Calculated properties

Within r²SCAN+rVV10, orthorhombic C8H6BrNS (space group P212121) is found to have a ⟨V$_{Bader}$⟩(C) of 10.3 Å³, a ⟨V$_{Bader}$⟩(H) of 6.1 Å³, a ⟨V$_{Bader}$⟩(N) of 21.5 Å³, a ⟨V$_{Bader}$⟩(S) of 25.4 Å³ and a ⟨V$_{Bader}$⟩(Br) of 35.4 Å³.
LaAgIn2 (space group Cmcm) was studied in DFT-r2SCAN, where its ⟨V$_{Bader}$⟩(La) equals 25.4 Å³, its ⟨V$_{Bader}$⟩(Ag) equals 24.5 Å³ and its ⟨V$_{Bader}$⟩(In) equals 27.5 Å³.
triclinic C$_{11}$H$_6$F$_5$NO$_2$ (space group P$\bar{1}$, no. 2) was studied in r²SCAN+rVV10, where its ⟨V$_{Bader}$⟩(C) equals 8.4 Å³, its ⟨V$_{Bader}$⟩(H) equals 5.5 Å³, its ⟨V$_{Bader}$⟩(O) equals 15.9 Å³, its ⟨V$_{Bader}$⟩(N) equals 10.9 Å³ and its ⟨V$_{Bader}$⟩(F) equals 14.6 Å³.
Within r²SCAN+rVV10, triclinic C$_{10}$H$_9$ClN$_4$OS (space group P$\bar{1}$, no. 2) is found to have a ⟨V$_{Bader}$⟩(C) of 9.2 Å³, a ⟨V$_{Bader}$⟩(H) of 5.1 Å³, a ⟨V$_{Bader}$⟩(O) of 17.4 Å³, a ⟨V$_{Bader}$⟩(N) of 12.8 Å³, a ⟨V$_{Bader}$⟩(S) of 31.6 Å³ and a ⟨V$_{Bader}$⟩(Cl) of 29.2 Å³.
hexagonal La$_3$Ca$_2$Si$_3$O$_{13}$ (space group P6$_3$/m, no. 176) was studied in DFT-r2SCAN, where its ⟨V$_{Bader}$⟩(Ca) equals 12.1 Å³, its ⟨V$_{Bader}$⟩(La) equals 18.4 Å³, its ⟨V$_{Bader}$⟩(Si) equals 2.8 Å³ and its ⟨V$_{Bader}$⟩(O) equals 15.4 Å³.
Y4CoRh3 (space group P4/mmm) was studied in DFT-r2SCAN, where its ⟨V$_{Bader}$⟩(Y) equals 14.8 Å³, its ⟨V$_{Bader}$⟩(Co) equals 22.8 Å³ and its ⟨V$_{Bader}$⟩(Rh) equals 25.6 Å³.
Within DFT-r2SCAN, triclinic Hf$_2$ON$_2$ (space group P1, no. 1) is found to have a ⟨V$_{Bader}$⟩(Hf) of 10.4 Å³, a ⟨V$_{Bader}$⟩(O) of 12.2 Å³ and a ⟨V$_{Bader}$⟩(N) of 13.0 Å³.
Within DFT-r2SCAN, monoclinic CuLa$_2$Ge$_2$ (space group C2/m, no. 12) is found to have a ⟨V$_{Bader}$⟩(La) of 24.3 Å³, a ⟨V$_{Bader}$⟩(Cu) of 18.4 Å³ and a ⟨V$_{Bader}$⟩(Ge) of 26.2 Å³.
Within r²SCAN+rVV10, triclinic C$_{10}$H$_{16}$Br$_3$HgN (space group P$\bar{1}$, no. 2) is found to have a ⟨V$_{Bader}$⟩(N) of 7.3 Å³, a ⟨V$_{Bader}$⟩(H) of 6.2 Å³, a ⟨V$_{Bader}$⟩(Hg) of 25.1 Å³, a ⟨V$_{Bader}$⟩(C) of 10.2 Å³ and a ⟨V$_{Bader}$⟩(Br) of 39.0 Å³.
Within r²SCAN+U, V5O12 (space group C2) is found to have a ⟨V$_{Bader}$⟩(V) of 6.5 Å³ and a ⟨V$_{Bader}$⟩(O) of 13.6 Å³.
orthorhombic ordered CoSb$_{0.5}$As$_{0.5}$ (space group Pmma, no. 51) was studied in DFT-r2SCAN, where its ⟨V$_{Bader}$⟩(Co) equals 11.7 Å³, its ⟨V$_{Bader}$⟩(Sb) equals 19.4 Å³ and its ⟨V$_{Bader}$⟩(As) equals 18.6 Å³.
trigonal Cs2I6LiSc (space group P-3m1) was studied in r²SCAN+rVV10, where its ⟨V$_{Bader}$⟩(Cs) equals 41.0 Å³, its ⟨V$_{Bader}$⟩(Li) equals 4.0 Å³, its ⟨V$_{Bader}$⟩(Sc) equals 11.2 Å³ and its ⟨V$_{Bader}$⟩(I) equals 49.9 Å³.
hexagonal ZrY$_3$Sb$_5$ (space group P6$_3$/mcm, no. 193) was studied in r²SCAN+rVV10, where its ⟨V$_{Bader}$⟩(Y) equals 16.6 Å³, its ⟨V$_{Bader}$⟩(Zr) equals 15.8 Å³ and its ⟨V$_{Bader}$⟩(Sb) equals 33.4 Å³.
Within DFT-r2SCAN, tetragonal ordered Hf$_{0.5}$Zr$_{1.5}$Cu (space group P4mm, no. 99) is found to have a ⟨V$_{Bader}$⟩(Hf) of 18.7 Å³, a ⟨V$_{Bader}$⟩(Zr) of 18.2 Å³ and a ⟨V$_{Bader}$⟩(Cu) of 19.5 Å³.
Within r²SCAN+rVV10, rhombohedral NpY$_3$K$_4$Se$_8$ (space group R$\bar{3}$m, no. 166) is found to have a ⟨V$_{Bader}$⟩(K) of 21.3 Å³, a ⟨V$_{Bader}$⟩(Y) of 15.4 Å³, a ⟨V$_{Bader}$⟩(Np) of 22.0 Å³ and a ⟨V$_{Bader}$⟩(Se) of 38.8 Å³.
triclinic SnIn$_2$Se$_5$ (space group P1, no. 1) was studied in r²SCAN+rVV10, where its ⟨V$_{Bader}$⟩(In) equals 21.5 Å³, its ⟨V$_{Bader}$⟩(Sn) equals 22.3 Å³ and its ⟨V$_{Bader}$⟩(Se) equals 37.1 Å³.
tetragonal Zn$_9$AgRu$_2$ (space group P4/mmm, no. 123) was studied in DFT-r2SCAN, where its ⟨V$_{Bader}$⟩(Ru) equals 17.3 Å³, its ⟨V$_{Bader}$⟩(Ag) equals 17.6 Å³ and its ⟨V$_{Bader}$⟩(Zn) equals 12.7 Å³.
Within r²SCAN+rVV10, rhombohedral NiLa$_2$Te (space group R$\bar{3}$m, no. 166) is found to have a ⟨V$_{Bader}$⟩(La) of 24.6 Å³, a ⟨V$_{Bader}$⟩(Ni) of 28.1 Å³ and a ⟨V$_{Bader}$⟩(Te) of 40.5 Å³.
Within r²SCAN+rVV10, trigonal Mo$_2$WTe$_2$Se$_4$ (space group P3m1, no. 156) is found to have a ⟨V$_{Bader}$⟩(W) of 16.0 Å³, a ⟨V$_{Bader}$⟩(Mo) of 14.2 Å³, a ⟨V$_{Bader}$⟩(Te) of 29.6 Å³ and a ⟨V$_{Bader}$⟩(Se) of 25.6 Å³.
triclinic C$_6$H$_8$N$_2$O$_2$ (space group P$\bar{1}$, no. 2) was studied in r²SCAN+rVV10, where its ⟨V$_{Bader}$⟩(C) equals 7.6 Å³, its ⟨V$_{Bader}$⟩(H) equals 5.1 Å³, its ⟨V$_{Bader}$⟩(O) equals 17.8 Å³ and its ⟨V$_{Bader}$⟩(N) equals 13.6 Å³.
triclinic Ag2Cl8NpPb (space group P-1) was studied in r²SCAN+U, where its ⟨V$_{Bader}$⟩(Ag) equals 23.3 Å³, its ⟨V$_{Bader}$⟩(Pb) equals 25.2 Å³, its ⟨V$_{Bader}$⟩(Np) equals 18.5 Å³ and its ⟨V$_{Bader}$⟩(Cl) equals 32.1 Å³.
orthorhombic Cr$_2$Bi$_6$O$_{15}$ (space group Ccc2, no. 37) was studied in DFT-r2SCAN, where its ⟨V$_{Bader}$⟩(Bi) equals 20.4 Å³, its ⟨V$_{Bader}$⟩(Cr) equals 7.3 Å³ and its ⟨V$_{Bader}$⟩(O) equals 15.3 Å³.
Within r²SCAN+rVV10, triclinic C$_7$H$_6$BrN$_5$ (space group P$\bar{1}$, no. 2) is found to have a ⟨V$_{Bader}$⟩(C) of 9.4 Å³, a ⟨V$_{Bader}$⟩(H) of 6.2 Å³, a ⟨V$_{Bader}$⟩(N) of 13.3 Å³ and a ⟨V$_{Bader}$⟩(Br) of 35.3 Å³.
triclinic C$_{12}$H$_{16}$O$_2$ (space group P$\bar{1}$, no. 2) was studied in r²SCAN+rVV10, where its ⟨V$_{Bader}$⟩(C) equals 7.9 Å³, its ⟨V$_{Bader}$⟩(H) equals 6.5 Å³ and its ⟨V$_{Bader}$⟩(O) equals 17.5 Å³.
Within r²SCAN+rVV10, monoclinic PbBAsS$_4$ (space group P2$_1$, no. 4) is found to have a ⟨V$_{Bader}$⟩(Pb) of 25.3 Å³, a ⟨V$_{Bader}$⟩(B) of 3.9 Å³, a ⟨V$_{Bader}$⟩(As) of 19.8 Å³ and a ⟨V$_{Bader}$⟩(S) of 27.3 Å³.
LaCu5In7 (space group Imm2) was studied in DFT-r2SCAN, where its ⟨V$_{Bader}$⟩(La) equals 22.9 Å³, its ⟨V$_{Bader}$⟩(Cu) equals 15.4 Å³ and its ⟨V$_{Bader}$⟩(In) equals 21.3 Å³.
orthorhombic BiYb$_2$BaNa$_3$Sb$_2$ (space group Amm2, no. 38) was studied in r²SCAN+rVV10, where its ⟨V$_{Bader}$⟩(Na) equals 10.0 Å³, its ⟨V$_{Bader}$⟩(Ba) equals 30.7 Å³, its ⟨V$_{Bader}$⟩(Yb) equals 22.3 Å³, its ⟨V$_{Bader}$⟩(Bi) equals 60.2 Å³ and its ⟨V$_{Bader}$⟩(Sb) equals 53.7 Å³.
NbCo5 (space group F-43m) was studied in DFT-r2SCAN, where its ⟨V$_{Bader}$⟩(Nb) equals 13.3 Å³ and its ⟨V$_{Bader}$⟩(Co) equals 11.7 Å³.
Within DFT-r2SCAN, CrTi3Te6 (space group R-3) is found to have a ⟨V$_{Bader}$⟩(Cr) of 13.0 Å³, a ⟨V$_{Bader}$⟩(Ti) of 11.5 Å³ and a ⟨V$_{Bader}$⟩(Te) of 35.8 Å³.
Within DFT-r2SCAN, tetragonal Al$_4$AuSc$_5$ (space group P4/mmm, no. 123) is found to have a ⟨V$_{Bader}$⟩(Sc) of 12.3 Å³, a ⟨V$_{Bader}$⟩(Au) of 28.4 Å³ and a ⟨V$_{Bader}$⟩(Al) of 25.8 Å³.
Within DFT-r2SCAN, orthorhombic Al$_3$Pd$_2$Ti$_3$ (space group Pmmm, no. 47) is found to have a ⟨V$_{Bader}$⟩(Ti) of 11.6 Å³, a ⟨V$_{Bader}$⟩(Pd) of 24.2 Å³ and a ⟨V$_{Bader}$⟩(Al) of 13.4 Å³.
Within DFT-r2SCAN, cubic BiFe$_6$Y$_{12}$ (space group Im$\bar{3}$, no. 204) is found to have a ⟨V$_{Bader}$⟩(Y) of 21.2 Å³, a ⟨V$_{Bader}$⟩(Fe) of 28.3 Å³ and a ⟨V$_{Bader}$⟩(Bi) of 48.4 Å³.